| Crystal | Space group | Case | Method | Frequency below which heat is carried (50%) [cm-1] | Frequency below which heat is carried (90%) [cm-1] |
|---|---|---|---|---|---|
| protoenstatite (magnesium metasilicate) | - | absolute temperature 600 K | r2SCAN | 123 | 495 |
| WMoTeSe3 | No. 187 | absolute temperature 300 K | r²SCAN+rVV10 | 66 | 110 |